Simulation summary

| crystal | symmetry | theory | remark | result |
|---|---|---|---|---|
| Tl$_2$TiBrCl$_5$ | I4mm, tetragonal | r2SCAN+rVV10 | - | cell volume (18 atoms) 471.2 Å³ |
| VWPd | P4/nmm, tetragonal | PET-OMat-S (machine-learned potential) | - | conventional cell volume 89.99 Å³; number of atoms in the cell 6; volume per atom 15.00 Å³ |
| LaHg$_3$Si | Fmm2, orthorhombic | r2SCAN+SOC | - | unit cell volume (20 atoms) 465.9 Å³ |
| K2CN2 | C2/m | r2SCAN meta-GGA | - | unit cell volume (Z = 2) 179.1 Å³ |
| LiMnIn$_4$S$_8$ | Cm, monoclinic | r2SCAN meta-GGA | - | volume of the conventional unit cell 612.6 Å³; number of atoms in the cell 28; volume per atom 21.88 Å³ |
| IrHgSe$_4$ | P2/m, monoclinic | SevenNet-0 (machine-learned potential) | - | unit cell volume (6 atoms) 146.1 Å³ |
| KScSe$_2$ | P4/mbm, tetragonal | MS1 | - | unit cell volume 237.4 Å³; number of atoms in the cell 8; volume per atom 29.67 Å³ |
| hcp rubidium | - | PET-OMat-S (machine-learned potential) | - | conventional cell volume (2 atoms) 182.4 Å³ |
| Na$_2$ClBr | P4/mmm, tetragonal | PET-MAD-S 1.6 (machine-learned potential) | - | unit-cell volume 96.88 Å³; number of formula units Z 1 |
| MoW$_6$Co | P$\bar{6}$m2, hexagonal | GGA-PBEsol | - | unit-cell volume (Z = 1) 122.0 Å³ |
| Si$_2$Se$_3$ | C2/m, monoclinic | r2SCAN+rVV10 | - | unit cell volume (Z = 4) 525.4 Å³; volume per atom 26.27 Å³ |
| Cs$_2$AgBiI$_5$Br | I4mm, tetragonal | GGA-PBEsol | - | volume of the unit cell (20 atoms) 824.7 Å³ |
| Ba$_2$NbTiO$_6$ | P4/mmm, tetragonal | PET-OMat-S (machine-learned potential) | - | cell volume 137.6 Å³; number of atoms in the cell 10 |
| LaInAl$_3$ | I4mm, tetragonal | OFR2 | - | volume of the unit cell (Z = 2) 222.5 Å³; volume per atom 22.25 Å³ |
| Mn$_2$SbCl | P$\bar{6}$m2, hexagonal | MACE-MPA-0 (machine-learned potential) | - | volume of the unit cell 86.63 Å³; number of atoms in the cell 4 |
| Na$_2$Zn$_2$O$_3$ | P4$_3$2$_1$2, tetragonal | r2SCAN meta-GGA | - | cell volume 354.8 Å³; number of atoms in the cell 28; volume per atom 12.67 Å³ |
| Mn$_6$AgNi | P4/mmm, tetragonal | MACE-MPA-0 (machine-learned potential) | - | volume of the unit cell 105.0 Å³; number of formula units Z 1 |
| Na2WBr6 | Fm-3m | HSE06 hybrid DFT | - | cell volume V 1081 Å³; number of atoms in the cell 36 |
| BaSn$_2$Te$_3$ | P$\bar{3}$m1, trigonal | GGA-PBEsol | - | conventional cell volume (Z = 2) 416.3 Å³ |
| GaAl$_2$C | P$\bar{3}$m1, trigonal | r2SCAN meta-GGA | - | volume of the conventional unit cell (8 atoms) 123.0 Å³ |
| Cd$_2$HgCu$_2$S$_5$ | R3m, rhombohedral | GAM | - | unit cell volume (hexagonal axes, 30 atoms) 714.0 Å³; volume per atom 23.80 Å³ |
| CoSeBr | C2/m, monoclinic | rVV10 | - | unit cell volume (12 atoms) 254.2 Å³; volume per atom 21.18 Å³ |
| rock-salt aluminum nitride | - | revPBE+D3(BJ) | - | conventional cell volume 63.84 Å³; number of atoms in the cell 8; volume per atom 7.980 Å³ |
| Y$_2$TaPt$_4$Ga$_3$ | P$\bar{4}$m2, tetragonal | r2SCAN meta-GGA | - | conventional cell volume 186.4 Å³; number of atoms in the cell 10 |
| ordered Si$_{0.75}$Ge$_{0.25}$O$_2$ | C2, monoclinic | r2SCAN meta-GGA | - | volume of the unit cell (24 atoms) 343.8 Å³; volume per atom 14.33 Å³ |
| ordered Si$_{0.5}$Sn$_{0.5}$ | Fmmm, orthorhombic | GFN1-xTB (tight binding) | doubtful: it relaxed to a cell whose proportions differ from the given one's by over 8% | unit cell volume 444.3 Å³; number of atoms in the cell 16; volume per atom 27.77 Å³ |
| Ba$_2$SnGeO$_6$ | P2$_1$/c, monoclinic | r2SCAN meta-GGA | - | unit cell volume 643.6 Å³; number of atoms in the cell 40 |
| CdZrNi$_2$ | P4/mmm, tetragonal | HSE06 hybrid DFT | - | unit cell volume (4 atoms) 63.44 Å³ |
| PbZnS$_2$ | P$\bar{6}$m2, hexagonal | rVV10 | - | unit cell volume (Z = 2) 226.7 Å³ |
| HfWMoC2 | R3m | GGA-PBE | - | unit-cell volume (hexagonal axes) 191.3 Å³; number of formula units Z 3 |
| hcp Al | P63/mmc | DFT-LDA | - | unit cell volume (2 atoms) 31.96 Å³; volume per atom 15.98 Å³ |
| TiSi$_3$O$_8$ | C2, monoclinic | GGA-PBEsol | - | cell volume V (Z = 2) 407.2 Å³ |